Calculated properties

compound	theory	remark	result
hexagonal LaSeF (10-10) covered by 3C-Ag (100)	r2SCAN+rVV10	this method failed a lab check: work of separation	separation work 0.373 J m-2
Fd-3m MgCu2(110) on I-42d AgGaTe2(101)	r2SCAN+rVV10	this method failed a lab check: work of separation	separation work 1.63 J m-2
monoclinic Ta2O5 (100) covered by orthorhombic Ir3Si4 (100)	r2SCAN+rVV10	this method failed a lab check: work of separation	separation work 1.52 J m-2
rhombohedral LaAlO3 (10-14) covered by orthorhombic PtO2 (010)	r2SCAN+rVV10	-	separation work 2.82 J m-2; minimum atom–atom distance between film and substrate 1.90 Å; interfacial dipole 2.39 eV